Computed values

crystal, space group, functional, energy above the convex hull [meV per atom], cohesive energy [eV per atom], mass per unit volume [g/cm³], DFT+SOC formation energy [eV per atom]
C₁₆H₁₈AuCl₂NO₂, P1̄, r2SCAN+rVV10, 226, 4.71, 2.15, -0.157